Computed values

| Formula | Space group | Method | Remark | Result |
|---|---|---|---|---|
| Al3B2Ga3P8 | No. 160 | PET-OMat-S (machine-learned potential) | - | VRH shear modulus G 53.25 GPa; aggregate Young's modulus Y (VRH) 133.3 GPa; C11 158.5 GPa; C12 52.54 GPa; C13 45.27 GPa; C33 204.7 GPa |
| O3ZnZr | No. 148 | rigid-ion Morse (force field) | - | VRH shear modulus G 48.03 GPa; aggregate Young's modulus Y (VRH) 130.1 GPa; C11 283.7 GPa; C12 117.8 GPa; C13 84.35 GPa; C33 214.7 GPa |
| Co2GeNi2Si | No. 99 | SevenNet-l3i5 (machine-learned potential) | - | VRH shear modulus G 46.80 GPa; aggregate Young's modulus Y (VRH) 130.1 GPa; C11 225.7 GPa; C12 209.4 GPa; C13 143.2 GPa; C33 339.2 GPa |
| double perovskite Ba2CdO6W | No. 225 | vdW-DF3-opt2 | - | VRH shear modulus G 57.94 GPa; aggregate Young's modulus Y (VRH) 151.4 GPa; C11 215.2 GPa; C12 88.51 GPa; C44 54.61 GPa |
| Ag2HgSnS2Te2 | C2 | MACE-MPA-0 (machine-learned potential) | - | VRH shear modulus G 10.30 GPa; aggregate Young's modulus Y (VRH) 28.18 GPa; ω_max(Γ) of the simulation cell 264.2 cm-1; Poisson's ratio νH in the Hill approximation 0.368; longitudinal wave velocity of the polycrystalline aggregate 2.884 km s⁻¹; isotropic aggregate VS 1.319 km s⁻¹ |
| Ca2Cl3Cs2FH2 | No. 69 | HSE06 hybrid DFT | - | VRH shear modulus G 17.16 GPa; aggregate Young's modulus Y (VRH) 42.67 GPa; Poisson's ratio νH in the Hill approximation 0.243; longitudinal wave velocity of the polycrystalline aggregate 4.073 km s⁻¹; isotropic aggregate VS 2.373 km s⁻¹; elastic Debye temperature θD 265.3 K |
| Br5ClKMgSb | No. 1 | HSE06 hybrid DFT | - | VRH shear modulus G 5.58 GPa; aggregate Young's modulus Y (VRH) 14.70 GPa; formation energy referenced to the P312 phases of KMgSbCl6 and KMgSbBr6 0.029 meV atom⁻¹; Poisson's ratio νH in the Hill approximation 0.317; longitudinal wave velocity of the polycrystalline aggregate 2.514 km s⁻¹; isotropic aggregate VS 1.303 km s⁻¹ |
| Pt2S3Te | No. 156 | BEEF-vdW | doubtful: it relaxed to a cell whose proportions differ from the given one's by over 8% | VRH shear modulus G 15.14 GPa; aggregate Young's modulus Y (VRH) 36.78 GPa; C11 127.6 GPa; C12 33.65 GPa; C13 7.21 GPa |
| AlAsGa3Sb3 | No. 25 | DFT-LDA | - | VRH shear modulus G 34.75 GPa; aggregate Young's modulus Y (VRH) 87.39 GPa; Poisson's ratio νH in the Hill approximation 0.257; empirically estimated Vickers hardness 5.247 GPa; longitudinal wave velocity of the polycrystalline aggregate 4.476 km s⁻¹ |
| MgSr | No. 221 | MACE-MPA-0 (machine-learned potential) | - | VRH shear modulus G 13.89 GPa; aggregate Young's modulus Y (VRH) 33.84 GPa; C11 30.36 GPa; C12 14.84 GPa; C44 20.50 GPa; Poisson's ratio νH in the Hill approximation 0.218 |
| Au2MgSi2Zr | No. 187 | DFT (PBEsol) | - | VRH shear modulus G 71.19 GPa; aggregate Young's modulus Y (VRH) 179.8 GPa; C11 256.5 GPa; C12 112.8 GPa; C13 66.97 GPa; C33 169.2 GPa |
| CMoNTi3 | No. 38 | PET-MAD-S 1.6 (machine-learned potential) | - | VRH shear modulus G 109.6 GPa; aggregate Young's modulus Y (VRH) 281.6 GPa; Poisson's ratio νH in the Hill approximation 0.284; longitudinal wave velocity of the polycrystalline aggregate 7.871 km s⁻¹; isotropic aggregate VS 4.319 km s⁻¹; elastic Debye temperature θD 617.6 K |
| HgSe2Zn | No. 26 | DFT (PBEsol) | - | VRH shear modulus G 19.41 GPa; aggregate Young's modulus Y (VRH) 52.25 GPa; Poisson's ratio νH in the Hill approximation 0.346; longitudinal wave velocity of the polycrystalline aggregate 3.450 km s⁻¹; isotropic aggregate VS 1.673 km s⁻¹; elastic Debye temperature θD 190.5 K |
| CuCo | Pmma | EAM (force field) | - | VRH shear modulus G 61.56 GPa; aggregate Young's modulus Y (VRH) 161.7 GPa; Poisson's ratio νH in the Hill approximation 0.313; longitudinal wave velocity of the polycrystalline aggregate 5.053 km s⁻¹; isotropic aggregate VS 2.635 km s⁻¹; elastic Debye temperature θD 389.2 K |
| Ca4CsK2P4Rb | No. 107 | SevenNet-l3i5 (machine-learned potential) | - | VRH shear modulus G 8.73 GPa; aggregate Young's modulus Y (VRH) 23.01 GPa; C11 41.73 GPa; C12 8.36 GPa; C13 14.67 GPa; C33 30.82 GPa |
| SeSnTe3Zn2 | No. 8 | DFT (PBEsol) | - | VRH shear modulus G 19.25 GPa; aggregate Young's modulus Y (VRH) 49.10 GPa; ω_max(Γ) of the simulation cell 205.5 cm-1; formation energy referenced to the P-42m phases of Zn2SnSe4 and Zn2SnTe4 10.15 meV atom⁻¹; Poisson's ratio νH in the Hill approximation 0.276; longitudinal wave velocity of the polycrystalline aggregate 3.293 km s⁻¹ |
| BaCu2Ge2Sc | No. 164 | PET-OMat-S (machine-learned potential) | - | VRH shear modulus G 42.30 GPa; aggregate Young's modulus Y (VRH) 104.7 GPa; C11 149.2 GPa; C12 42.23 GPa; C13 27.44 GPa; C33 113.1 GPa |
| BIn3NSb3 | No. 160 | PET-OMat-S (machine-learned potential) | - | VRH shear modulus G 14.10 GPa; aggregate Young's modulus Y (VRH) 38.15 GPa; C11 51.11 GPa; C12 26.36 GPa; C13 45.46 GPa; C33 100.5 GPa |
| Co12Ta2W | No. 87 | PET-OMat-S (machine-learned potential) | - | VRH shear modulus G 93.70 GPa; aggregate Young's modulus Y (VRH) 242.6 GPa; C11 299.1 GPa; C12 124.1 GPa; C13 163.1 GPa; C33 270.0 GPa |
| Ge2In4STe | No. 82 | MACE-MPA-0 (machine-learned potential) | - | VRH shear modulus G 14.80 GPa; aggregate Young's modulus Y (VRH) 39.81 GPa; ω_max(Γ) of the simulation cell 223.7 cm-1; formation energy referenced to the I-42d phases of In2GeTe and In2GeS 0.831 meV atom⁻¹; Poisson's ratio νH in the Hill approximation 0.345; longitudinal wave velocity of the polycrystalline aggregate 3.487 km s⁻¹ |
| Ni7Zr | No. 187 | PET-OMat-S (machine-learned potential) | - | VRH shear modulus G 62.12 GPa; aggregate Young's modulus Y (VRH) 167.3 GPa; C11 264.2 GPa; C12 147.2 GPa; C13 125.9 GPa; C33 313.2 GPa |
| MgZnGe | F-43m | PET-OMAD-S (machine-learned potential) | - | VRH shear modulus G 21.91 GPa; aggregate Young's modulus Y (VRH) 58.19 GPa; C11 76.28 GPa; C12 46.42 GPa; C44 28.34 GPa; Poisson's ratio νH in the Hill approximation 0.328 |
| AlGaS6Zn3 | No. 160 | DFT (PBEsol) | - | VRH shear modulus G 28.05 GPa; aggregate Young's modulus Y (VRH) 74.33 GPa; C11 113.7 GPa; C12 58.46 GPa; C13 44.38 GPa; C33 115.0 GPa |
| YAlCO | R-3m | DFT (PBEsol) | - | VRH shear modulus G 108.7 GPa; aggregate Young's modulus Y (VRH) 266.6 GPa; C11 311.6 GPa; C12 76.65 GPa; C13 103.2 GPa |